First-principles data

Compound	Symmetry	System	Method	Remark	Defect formation energy at mid-gap [eV]
La3BO3N2	Pnma	interstitial H, in the growth that favours it most	r²SCAN with HSE06 band edges	-	0.13
ordered BaSe0.8S0.2	Immm, orthorhombic	sulfur vacancy, in the growth limit that most favours this defect	r²SCAN+rVV10 with HSE06 band edges	further charges may be stable	-1.22